* GaInP2 (#26): DFT (PBE) unit cell volume 188.1 Å³, number of formula units Z 2
* ZnMoO4 (I41/a): DFT (PBEsol) unit cell volume (24 atoms) 265.2 Å³